At the DFT (r2SCAN) level, Sr3Cu2Al9 (Immm) shows an elastic constant (C11) of 128 GPa, an elastic constant (C12) of 41.0 GPa, an elastic constant (C13) of 27.8 GPa, an elastic constant (C22) of 79.4 GPa, an elastic constant (C23) of 37.2 GPa and an elastic constant (C33) of 119 GPa.

At the r2SCAN+rVV10 level, glassy Si0.602C0.108N0.29:H (7 at.% H, 2.392 g/cm3) (remark: a learned potential made the glass) shows a Young's modulus of 149.242 GPa, a mean bond length of 1.972 Å, a formation energy of -0.325 eV/atom and a pressure of -4.118 GPa.

According to HISS+SOC, PtNb2 (I4/mcm, #140) (ε_biax = +0.8% in the (001) plane) has a volume of 17.6 Å³ per atom.

According to r2SCAN with HSE06 band edges, a native fluorine interstitial in YSrF5 (C2/c, #15) has a zero phonon line (electron capture at charge 0) of 7.38 eV, a relaxation energy (electron capture at charge 0) of 3.25 eV, an emission peak if radiative (electron capture at charge 0) of 4.13 eV and an emission width at 300 K (electron capture at charge 0) of 1.08 eV.

According to DFT (r2SCAN), GdLa3O (P4/mmm, #123) has a volume of 27.6 Å³ per atom.

At the DFT (r2SCAN) level, Pt2Pd8Mn (C2/m, #12) shows an energy of formation of -0.16 eV per atom.

According to PET-OMAD-S (machine-learned potential), Ir5Ta (C2/m, #12) has a volume of 14.5 Å³ per atom.

According to DFT (r2SCAN), AlPtZr4 (I422, #97) has an interband ε2 (3 eV) of 12 and an interband ε2 (5 eV) of 10.

According to DFT (r2SCAN), Ta2ZrHfO9 (Pm, #6) has a net moment of 0.00 μB per atom.

At the hybrid DFT (HSE06) level, interstitial H in Ca5SeS4 (C2/m) shows a transition level above valence band (+1/-1) of 2.05 eV and a transition level below conduction band (+1/-1) of 1.19 eV.

According to r2SCAN with HSE06 band edges, weberite calcium pyroantimonate has a p type limit above valence band of 0.97 eV and a n type limit below conduction band of -0.53 eV.

According to r2SCAN+rVV10, the La4GeBiTe2 (001) surface (P2/m, #10) (half a plane of BiTe termination above 2 La) has a surface energy of 1.23 J/m².

At the r2SCAN+rVV10 level, HfGeS4 (Cmc21, #36) (at a temperature of 600 K) shows a frequency below which heat is carried (50%) of 57 cm-1 and a frequency below which heat is carried (90%) of 130 cm-1.

According to DFT (r2SCAN), Cu2Ir3Mg3B (P-62m, #189) has a states at Fermi level with spin-orbit coupling of 0.36 per eV per atom and a cohesive energy with spin-orbit coupling of 4.59 eV/atom.

According to MACE-MPA-0 (machine-learned potential), CdNa2GeS4 (I-4, #82) has a lowest optical phonon at the zone centre (negative if imaginary) of 72.89 cm⁻¹.

At the r2SCAN+rVV10 level, C17H11Cl2N3Zn (P-1, #2) shows a nearest neighbours (C–H) of 1.08 Å, a nearest neighbours (C–N) of 1.32 Å, a nearest neighbours (C–C) of 1.36 Å, a nearest neighbours (Zn–N) of 2.03 Å and a nearest neighbours (Zn–Cl) of 2.20 Å.

According to r2SCAN+rVV10, Pmc21 ScAlN2(010) on Fm-3m Rh(100) (remark: an idealized interface; this method failed its lab check) has an inverse interface capacitance with relaxed ions of -0.7 m²/F and an added equivalent oxide thickness with relaxed ions of -0.2 Å.

According to DFT (PBEsol), AlGa3N3Sb (Cm, #8) (in the unit cell of In3AlN3Sb) has a lowest optical phonon at the zone centre (negative if imaginary) of -79.13 cm⁻¹.

According to r2SCAN+rVV10, Cs4Au2HI (Cmcm) has a quadrupole coupling size (I) of 46.1 MHz and a highest NQR line (I) of 12.6 MHz.

At the DFT (r2SCAN) level, UNi2Sn (Fm-3m) shows a net moment of 0.00 μB per atom.

According to r2SCAN+rVV10, C14H12F2MnO6 (P21/c, #14) has an electron mass within layers of 2.4 m_e, an electron density of states mass of 2.6 m_e, an effective density of conduction states at 300 K of 1e+20 per cm³, a distance to the next conduction band of its spin of 0.00 eV, a hole mass of 31 m_e and a hole mass within layers of 21 m_e.

At the DFT (r2SCAN) level, Fe4Nb3B7 (Cmcm, #63) shows a nearest neighbours (B–B) of 1.76 Å, a nearest neighbours (Fe–B) of 2.05 Å and a nearest neighbours (Nb–B) of 2.38 Å.

At the DFT (r2SCAN) level, YTaCo (P4/nmm) shows a field gradient Vzz (Y) of -1.66 ×10²¹ V/m², a field gradient's asymmetry (Y) of 0.00, a field gradient Vzz (Ta) of 17.6 ×10²¹ V/m², a field gradient's asymmetry (Ta) of 0.00, a quadrupole coupling size (Ta) of 1352 MHz and a highest NQR line (Ta) of 290 MHz.

At the DFT (r2SCAN) level, InHf6Sb2 (P-62m, #189) shows a states at Fermi level with spin-orbit coupling of 0.31 per eV per atom.

According to HSE06 with spin–orbit coupling, free carriers (electrons) in SrSi7P10 (P1, #1) has a Seebeck coefficient at 600 K (doping 1e+18 per cm³) of -548 μV/K, a Seebeck coefficient at 600 K (doping 1e+19 per cm³) of -354 μV/K, a Seebeck coefficient at 600 K (doping 1e+20 per cm³) of -186 μV/K and a Seebeck coefficient at 600 K (doping 1e+21 per cm³) of -69 μV/K.

At the hybrid DFT (HSE06) level, ScBiF6 (R-3, #148) shows a calculated band gap of 6.82 eV.

According to r2SCAN+rVV10, C17H14N2O (P-1, #2) has a mean electron mass of 5.00 electron masses.

At the r2SCAN+U level, Co2NiF6 (P42/mnm, #136) shows a mean phonon frequency (Ni) of 235 cm-1, a mean phonon frequency (Co) of 223 cm-1 and a mean phonon frequency (F) of 303 cm-1.

At the r2SCAN+rVV10 level, PdBa2AsH (P21/m, #11) shows an electrons per atom (filled shells, Ba 5p) of 6.0, a band centre from the valence band top (filled shells, Ba 5p) of -13.93 eV, an electrons per atom (filled shells, Pd 4d) of 9.6, a band centre from the valence band top (filled shells, Pd 4d) of -2.89 eV, an electrons per atom (filled shells, As 4s) of 1.8 and a band centre from the valence band top (filled shells, As 4s) of -10.12 eV.

At the DFT (r2SCAN) level, Ir5Ti4Ca (P4/mmm, #123) shows a calculated band gap with spin-orbit coupling of 0.00 eV.

At the DFT (r2SCAN) level, dicesium carbonate (P21/c, #14) shows an elastic constant (C46) of -4.2 GPa.

According to SevenNet-l3i5+D3(BJ) (machine-learned potential), Sc4GeO8 (C2/m, #12) (remark: without LO-TO splitting) has a top optical phonon of 687 cm⁻¹.